Hf2CoSb (P21/m) by r2SCAN -> hafnium 5d occupation number per atom 3.1, centre of gravity of the occupied Hf 5d states with respect to the Fermi energy -2.27 eV, cobalt 3d occupation number per atom 7.8, centre of gravity of the occupied Co 3d states with respect to the Fermi energy -2.11 eV, antimony 5s occupation number per atom 1.5, centre of gravity of the occupied Sb 5s states with respect to the Fermi energy -10.49 eV
C$_{15}$H$_{15}$MnN$_5$O$_4$ (P-1, #2) by r2SCAN+rVV10 -> nitrogen 2p occupation number per atom 3.3, normalized first moment of the occupied N 2p projected density of states about the VBM -5.82 eV, hydrogen 1s occupation number per atom 0.6, normalized first moment of the occupied H 1s projected density of states about the VBM -6.89 eV
rubidium lithium chromium bromide Rb3LiCr2Br9 (P-3m1) by r2SCAN+U+rVV10 -> rubidium 4p occupation number per atom 6.0, normalized first moment of the occupied Rb 4p projected density of states about the VBM -10.46 eV, chromium 3d occupation number per atom 4.6, normalized first moment of the occupied Cr 3d projected density of states about the VBM -2.85 eV, bromine 4p occupation number per atom 5.6, normalized first moment of the occupied Br 4p projected density of states about the VBM -2.76 eV
TaGd$_3$O$_7$ (P-1, #2) by r2SCAN -> gadolinium 5d occupation number per atom 1.2, normalized first moment of the occupied Gd 5d projected density of states about the VBM -2.53 eV, gadolinium 4f occupation number per atom 7.1, normalized first moment of the occupied Gd 4f projected density of states about the VBM -2.24 eV, tantalum 5d occupation number per atom 2.3, normalized first moment of the occupied Ta 5d projected density of states about the VBM -3.89 eV
monoclinic caesium hydrogen sulphate by r2SCAN -> oxygen 2p occupation number per atom 4.9, normalized first moment of the occupied O 2p projected density of states about the VBM -2.71 eV
Pd$_5$TiMg$_4$ (P4/mmm, #123) by r2SCAN -> titanium 3d occupation number per atom 2.8, centre of gravity of the occupied Ti 3d states with respect to the Fermi energy -2.02 eV, palladium 4d occupation number per atom 9.5, centre of gravity of the occupied Pd 4d states with respect to the Fermi energy -3.48 eV
IrFr$_3$F$_6$ (C2/m, #12) by r2SCAN -> iridium 5d occupation number per atom 7.0, normalized first moment of the occupied Ir 5d projected density of states about the VBM -1.68 eV, fluorine 2p occupation number per atom 5.7, normalized first moment of the occupied F 2p projected density of states about the VBM -4.79 eV
SnPt$_2$Er (P6$_3$/mmc, #194) by r2SCAN -> erbium 5d occupation number per atom 2.1, centre of gravity of the occupied Er 5d states with respect to the Fermi energy -2.96 eV, platinum 5d occupation number per atom 9.0, centre of gravity of the occupied Pt 5d states with respect to the Fermi energy -3.44 eV, tin 5s occupation number per atom 1.3, centre of gravity of the occupied Sn 5s states with respect to the Fermi energy -8.25 eV
PuSrTl$_2$Se$_4$ (P2/m, #10) by r2SCAN+rVV10 -> selenium 4p occupation number per atom 4.6, normalized first moment of the occupied Se 4p projected density of states about the VBM -2.05 eV
C$_6$H$_8$CdClO$_3$P (C2/c, #15) by r2SCAN+rVV10 -> phosphorus 3p occupation number per atom 1.7, normalized first moment of the occupied P 3p projected density of states about the VBM -5.71 eV, oxygen 2p occupation number per atom 5.1, normalized first moment of the occupied O 2p projected density of states about the VBM -3.68 eV, chlorine 3p occupation number per atom 5.7, normalized first moment of the occupied Cl 3p projected density of states about the VBM -1.73 eV
ZnZr$_2$Si (Amm2, #38) by r2SCAN -> zirconium 4d occupation number per atom 3.2, centre of gravity of the occupied Zr 4d states with respect to the Fermi energy -1.65 eV, zinc 3d occupation number per atom 9.9, centre of gravity of the occupied Zn 3d states with respect to the Fermi energy -7.34 eV, silicon 3p occupation number per atom 3.3, centre of gravity of the occupied Si 3p states with respect to the Fermi energy -2.82 eV
YTl$_2$KCl$_6$ (P2$_1$/c, #14) by r2SCAN+rVV10 -> potassium 3p occupation number per atom 6.0, normalized first moment of the occupied K 3p projected density of states about the VBM -11.55 eV, thallium 6s occupation number per atom 2.0, normalized first moment of the occupied Tl 6s projected density of states about the VBM -2.67 eV, thallium 6p occupation number per atom 0.7, yttrium 4d occupation number per atom 1.6
C$_{20}$H$_8$S$_2$ (P2$_1$/c, #14) by r2SCAN+rVV10 -> carbon 2p occupation number per atom 3.0, hydrogen 1s occupation number per atom 0.7, normalized first moment of the occupied H 1s projected density of states about the VBM -6.68 eV, sulfur 3p occupation number per atom 4.0, normalized first moment of the occupied S 3p projected density of states about the VBM -4.28 eV
LaCo2Al (P63/mmc) by r2SCAN -> aluminum 3p occupation number per atom 2.5, centre of gravity of the occupied Al 3p states with respect to the Fermi energy -2.64 eV
C$_{14}$H$_{12}$CdN$_8$S$_2$ (P-1, #2) by r2SCAN+rVV10 -> cadmium 4d occupation number per atom 10, normalized first moment of the occupied Cd 4d projected density of states about the VBM -7.10 eV, carbon 2p occupation number per atom 2.6, normalized first moment of the occupied C 2p projected density of states about the VBM -5.21 eV, nitrogen 2p occupation number per atom 3.5, normalized first moment of the occupied N 2p projected density of states about the VBM -3.98 eV
Zn$_2$V$_5$ (I4/mmm, #139) by r2SCAN -> vanadium 3d occupation number per atom 4.0, centre of gravity of the occupied V 3d states with respect to the Fermi energy -1.68 eV, zinc 3d occupation number per atom 10, centre of gravity of the occupied Zn 3d states with respect to the Fermi energy -7.59 eV
SnRu$_2$Sc (Fm-3m, #225) by r2SCAN -> scandium 3d occupation number per atom 1.8, centre of gravity of the occupied Sc 3d states with respect to the Fermi energy -1.93 eV, ruthenium 4d occupation number per atom 7.6, centre of gravity of the occupied Ru 4d states with respect to the Fermi energy -1.64 eV, tin 5s occupation number per atom 1.2, centre of gravity of the occupied Sn 5s states with respect to the Fermi energy -8.04 eV
RbAsS3 (P21) by r2SCAN+rVV10 -> rubidium 4p occupation number per atom 6.0, normalized first moment of the occupied Rb 4p projected density of states about the VBM -10.27 eV, arsenic 4s occupation number per atom 1.7, normalized first moment of the occupied As 4s projected density of states about the VBM -10.27 eV, arsenic 4p occupation number per atom 2.9, sulfur 3p occupation number per atom 4.5
MnHf$_2$ (Fd-3m, #227) by r2SCAN -> hafnium 5d occupation number per atom 3.1, centre of gravity of the occupied Hf 5d states with respect to the Fermi energy -1.75 eV, manganese 3d occupation number per atom 5.7, centre of gravity of the occupied Mn 3d states with respect to the Fermi energy -2.49 eV
K$_3$Nb$_3$O$_{12}$B$_2$ (P31m, #157) by r2SCAN -> potassium 3p occupation number per atom 6.0, normalized first moment of the occupied K 3p projected density of states about the VBM -11.39 eV, niobium 4d occupation number per atom 2.5, normalized first moment of the occupied Nb 4d projected density of states about the VBM -3.60 eV, boron 2p occupation number per atom 1.1, normalized first moment of the occupied B 2p projected density of states about the VBM -4.33 eV
PuNiPb$_2$O$_8$ (Cmmm, #65) by r2SCAN+U -> plutonium 6d occupation number per atom 1.5, normalized first moment of the occupied Pu 6d projected density of states about the VBM -3.54 eV, plutonium 5f occupation number per atom 4.7, normalized first moment of the occupied Pu 5f projected density of states about the VBM -1.82 eV, oxygen 2p occupation number per atom 4.7, normalized first moment of the occupied O 2p projected density of states about the VBM -2.39 eV
SrCuRuO5 (C2/c) by r2SCAN+U -> copper 3d occupation number per atom 9.2, centre of gravity of the occupied Cu 3d states with respect to the Fermi energy -3.89 eV, ruthenium 4d occupation number per atom 5.4, centre of gravity of the occupied Ru 4d states with respect to the Fermi energy -4.93 eV, oxygen 2p occupation number per atom 4.9, centre of gravity of the occupied O 2p states with respect to the Fermi energy -3.20 eV
MgSc2S3 (Pnma) by r2SCAN -> scandium 3d occupation number per atom 2.0, sulfur 3p occupation number per atom 5.0, centre of gravity of the occupied S 3p states with respect to the Fermi energy -5.64 eV
C$_{11}$H$_{16}$Cl$_2$N$_2$OPd (C2, #5) by r2SCAN+rVV10 -> nitrogen 2p occupation number per atom 3.6, normalized first moment of the occupied N 2p projected density of states about the VBM -5.73 eV, hydrogen 1s occupation number per atom 0.7, normalized first moment of the occupied H 1s projected density of states about the VBM -5.38 eV, palladium 4d occupation number per atom 8.7, normalized first moment of the occupied Pd 4d projected density of states about the VBM -1.63 eV